Computed values

We ran r2SCAN meta-GGA on monoclinic TlNbO(P2O7) in P21/c and found that its number of electrons in occupied 3p states per P atom is 1.1, its normalized first moment of the occupied P 3p projected density of states about the VBM is -5.74 eV, its number of electrons in occupied 2p states per O atom is 4.9 and its normalized first moment of the occupied O 2p projected density of states about the VBM is -3.19 eV.